## PdIr (space group Pmmn, #59)
DFT (r2SCAN) results
closest Ir–Ir contact distance: 2.65 Å
shortest Ir–Pd bond length: 2.67 Å

## Au4MgBa2Sb3 (space group P-4m2, #115)
r2SCAN+rVV10 results
shortest Au–Sb bond length: 2.73 Å
shortest Mg–Au bond length: 2.78 Å
shortest Ba–Sb bond length: 3.56 Å

## La3Si5 (space group P-62c)
DFT (r2SCAN) results
closest Si–Si contact distance: 2.37 Å
shortest La–Si bond length: 3.17 Å

## GaAl(PO4)2 (space group C2)
DFT (r2SCAN) results
shortest P–O bond length: 1.53 Å
shortest Al–O bond length: 1.74 Å
shortest Ga–O bond length: 1.82 Å

## Ba2MgTeO6 (space group Fm-3m)
DFT (r2SCAN) results
shortest Te–O bond length: 1.94 Å
shortest Mg–O bond length: 2.13 Å
shortest Ba–O bond length: 2.88 Å

## AuSe2 (space group P21/m, #11)
DFT (r2SCAN) results
closest Se–Se contact distance: 2.43 Å
shortest Au–Se bond length: 2.48 Å

## Sr2SnTe3 (space group Immm)
r2SCAN+rVV10 results
shortest Sn–Te bond length: 3.23 Å
shortest Sr–Te bond length: 3.28 Å

## YSeS (space group P21/c, #14)
DFT (r2SCAN) results
closest Se–Se contact distance: 2.49 Å
shortest Y–S bond length: 2.77 Å

## Cs2ZrI6O18 (space group R-3, #148)
DFT (r2SCAN) results
shortest I–O bond length: 1.80 Å
shortest Zr–O bond length: 2.08 Å
shortest Cs–O bond length: 3.15 Å

## IrCs2I2Cl4 (space group I4/mmm, #139)
r2SCAN+rVV10 results
shortest Ir–Cl bond length: 2.35 Å
shortest Ir–I bond length: 2.65 Å
shortest Cs–Cl bond length: 3.64 Å

## half-Heusler NiTmSb
DFT (r2SCAN) results
shortest Ni–Sb bond length: 2.71 Å
shortest Tm–Ni bond length: 2.71 Å

## Al2Na2Sb3 (space group P21/c, #14)
r2SCAN+rVV10 results
shortest Al–Sb bond length: 2.65 Å
shortest Na–Sb bond length: 3.09 Å

## Cs3BAs2 (space group C2/c, #15)
r2SCAN+rVV10 results
shortest B–As bond length: 1.87 Å
shortest Cs–B bond length: 3.40 Å

## BaPd2AgIn4 (space group R-3m)
DFT (r2SCAN) results
shortest Pd–In bond length: 2.76 Å
shortest Ag–In bond length: 2.87 Å
shortest Ba–In bond length: 3.54 Å

## Y11Cu4Zn9 (space group Cmmm)
DFT (r2SCAN) results
shortest Y–Cu bond length: 2.78 Å
closest Zn–Zn contact distance: 2.83 Å
shortest Cu–Zn bond length: 2.88 Å
shortest Y–Zn bond length: 3.05 Å

## Y2Pd3ZnGe4 (space group P-4m2)
DFT (r2SCAN) results
shortest Pd–Ge bond length: 2.43 Å
shortest Zn–Ge bond length: 2.55 Å
shortest Y–Ge bond length: 3.10 Å